At the PBE+D3(BJ) level, NbSeTe [P3m1, No. 156] shows a volume of the conventional unit cell (Z = 4) of 277.8 Å³ and a volume per atom of 23.15 Å³.
According to AM05, Ca2BiIO6 [R3] (remark: doubtful: it relaxed to a cell whose proportions differ from the given one's by over 8%) has a unit cell volume (hexagonal axes, Z = 3) of 455.3 Å³.
According to DFT-PBE, hcp zinc [P6<sub>3</sub>/mmc, No. 194] has a unit-cell volume of 30.33 Å³, a number of atoms in the cell of 2 and a volume per atom of 15.17 Å³.
At the rev-vdW-DF2 level, rock-salt ZrN [Fm-3m] shows a unit cell volume (Z = 4) of 96.07 Å³.
At the optB88-vdW level, ZnCoSe2 [P-4m2] (remark: not the ground state) shows a volume of the unit cell of 87.88 Å³, a number of formula units Z of 1 and a volume per atom of 21.97 Å³.
At the DFT (r2SCAN) level, Ba<sub>2</sub>HfOS<sub>3</sub> [I4/mmm, No. 139] shows a volume of the conventional unit cell (112 atoms) of 2782 Å³.
At the DFT-PBE level, ScZrCoZn [F-43m] shows a unit cell volume (Z = 4) of 275.4 Å³.
According to PBEsol+D3(BJ), CuGaSTe [R3m] has a unit cell volume (hexagonal axes) of 262.9 Å³, a number of atoms in the cell of 12 and a volume per atom of 21.91 Å³.
According to PET-OMat-S (machine-learned potential), HfMo<sub>2</sub>N<sub>3</sub> [P6<sub>3</sub>/mmc, No. 194] has a volume of the conventional unit cell (Z = 2) of 128.1 Å³ and a volume per atom of 10.68 Å³.
At the DFT-PBEsol level, Al<sub>3</sub>BN<sub>2</sub>P<sub>2</sub> [P3m1, No. 156] shows a conventional cell volume of 104.5 Å³ and a number of formula units Z of 1.
At the DFT-PBEsol level, VIrSi<sub>2</sub> [Pmc2<sub>1</sub>, No. 26] shows a unit cell volume of 106.0 Å³ and a number of atoms in the cell of 8.
At the r2SCAN+rVV10 level, Li<sub>2</sub>GeSe<sub>2</sub>S [Cmc2<sub>1</sub>, No. 36] shows a cell volume V of 535.2 Å³ and a number of atoms in the cell of 24.
At the RPBE level, Ru<sub>11</sub>Rh [Pmm2, No. 25] shows a volume of the unit cell (Z = 1) of 167.8 Å³ and a volume per atom of 13.99 Å³.
At the OFR2 level, Ta<sub>4</sub>W [R-3m, No. 166] shows a unit cell volume (hexagonal axes, 15 atoms) of 259.7 Å³.
According to mBEEF, LaPd<sub>2</sub>Sb [Fm-3m, No. 225] has a unit cell volume of 334.3 Å³, a number of formula units Z of 4 and a volume per atom of 20.89 Å³.
At the rigid-ion Morse (force field) level, Ba2LiScO4 [P4/mmm] shows a unit-cell volume of 144.4 Å³, a number of formula units Z of 1 and a volume per atom of 18.05 Å³.
At the r2SCAN+rVV10 level, InGaS<sub>3</sub> [Cmc2<sub>1</sub>, No. 36] shows a cell volume (20 atoms) of 445.8 Å³.
According to PET-OMAD-S+D3(BJ) (machine-learned potential), SrO4Cl2 [Ccce] has a unit cell volume (Z = 4) of 422.7 Å³.
According to DFT-PBEsol, Rb<sub>5</sub>NaO<sub>2</sub>Te [P4/mmm, No. 123] has a volume of the conventional unit cell of 312.2 Å³, a number of formula units Z of 1 and a volume per atom of 34.69 Å³.
At the WC level, BaCdPb [P63/mmc] (remark: doubtful: it relaxed to a cell whose proportions differ from the given one's by over 8%) shows a volume of the unit cell (Z = 2) of 196.1 Å³.
At the DFT (r2SCAN) level, Mn<sub>4</sub>Co<sub>2</sub>GaGe [C2, No. 5] shows a unit cell volume of 422.1 Å³ and a number of atoms in the cell of 32.
According to DFT (r2SCAN), GdSiBO<sub>5</sub> [P2<sub>1</sub>/c, No. 14] has a cell volume (Z = 4) of 345.3 Å³.
At the r2SCAN+rVV10 level, PdTe<sub>4</sub> [Pmna, No. 53] shows a volume of the conventional unit cell (Z = 2) of 282.0 Å³.
According to MEAM (force field), iron palladium [R-3m, No. 166] has a volume of the conventional unit cell (hexagonal axes) of 82.11 Å³, a number of atoms in the cell of 6 and a volume per atom of 13.69 Å³.
At the DFT-PBE level, Ba<sub>2</sub>SrTi<sub>3</sub>O<sub>9</sub> [Cmmm, No. 65] shows a conventional cell volume (30 atoms) of 381.7 Å³ and a volume per atom of 12.72 Å³.
At the MACE-MPA-0 (machine-learned potential) level, PdCo<sub>2</sub>B [Pnma, No. 62] shows a conventional cell volume (16 atoms) of 169.2 Å³ and a volume per atom of 10.57 Å³.
At the DFT (r2SCAN) level, Sr<sub>3</sub>RhC<sub>3</sub>P<sub>2</sub>N [Pm, No. 6] shows a unit cell volume (Z = 2) of 432.9 Å³.
At the r2SCAN+D4 level, Ga<sub>2</sub>Al<sub>3</sub>PSb<sub>4</sub> [R3m, No. 160] shows a conventional cell volume (hexagonal axes, 30 atoms) of 809.9 Å³.
At the PET-OMAD-S (machine-learned potential) level, VRh8 [I4/mmm] shows a volume of the conventional unit cell (18 atoms) of 240.3 Å³ and a volume per atom of 13.35 Å³.
According to PET-OMat-S (machine-learned potential), MgRuZn [Amm2, No. 38] has a cell volume V (12 atoms) of 181.2 Å³.
At the PET-OMat-S (machine-learned potential) level, TaZn3 [Pm-3m] shows a volume of the unit cell (Z = 1) of 60.55 Å³ and a volume per atom of 15.14 Å³.
According to PET-OMAD-S (machine-learned potential), antifluorite rubidium selenide [Fm-3m, No. 225] has a unit cell volume (12 atoms) of 502.7 Å³.